r²SCAN+rVV10 gives NbSe2S2 [P-1, triclinic] a volume of the unit cell of 233.0 Å³ and a number of formula units Z of 2.
r²SCAN+SOC gives IrRh2Zn [I-4m2, tetragonal] a volume of the conventional unit cell (Z = 2) of 109.9 Å³.
DFT-HSE06 predicts that YbMg2Sb2 [P-3m1, trigonal] has a unit-cell volume (5 atoms) of 142.5 Å³ and a volume per atom of 28.50 Å³.
LAK gives filled skutterudite EuOs4Sb12 a cell volume V of 864.3 Å³, a number of atoms in the cell of 34 and a volume per atom of 25.42 Å³.
DFT-PBEsol gives CoNiCuAl3 [P3m1] a unit cell volume (Z = 1) of 71.56 Å³.
DFT-PBEsol predicts that Ta2VC2 [R-3m, rhombohedral] has a unit-cell volume (hexagonal axes, 15 atoms) of 175.0 Å³ and a volume per atom of 11.67 Å³.
DFT-r2SCAN gives Co3TlInO8 [Cm] a volume of the conventional unit cell (26 atoms) of 277.4 Å³ and a volume per atom of 10.67 Å³.
DFT-PBE predicts that CaFe4O8 [R-3m, rhombohedral] has a unit cell volume (hexagonal axes, 39 atoms) of 459.6 Å³.
DFT-HSE06 gives fergusonite LuNbO4 [C2/c, monoclinic] a unit cell volume of 285.2 Å³ and a number of formula units Z of 4.
DFT-PBE gives InGaAsSb [I-4m2, tetragonal] a cell volume V of 953.0 Å³ and a number of formula units Z of 8.
PET-MAD-S 1.6+D3(BJ) (machine-learned potential) predicts that HgTe [F-43m] has a unit cell volume (8 atoms) of 279.1 Å³.
DFT-r2SCAN gives Sc4C2As [Cmcm, orthorhombic] a conventional cell volume (Z = 4) of 451.1 Å³ and a volume per atom of 16.11 Å³.